When CuHf2Ti [P4/mmm] is calculated with r2SCAN meta-GGA, the distance between the nearest hafnium and copper atoms is 2.82 Å and the distance between the nearest hafnium and titanium atoms is 2.99 Å.
We ran HSE06 hybrid DFT on the complex formed by substitutional Al and C at an interstitial site in c-silicon (remark: Al_Si–C_i can rearrange into a lower defect) and found that its complex binding energy for Fermi level in the middle of the gap (positive = bound) is 0.76 eV, its complex binding energy for Fermi level at the conduction band minimum (positive = bound) is 0.40 eV and its complex binding energy for neutral defects (positive = bound) is 1.33 eV.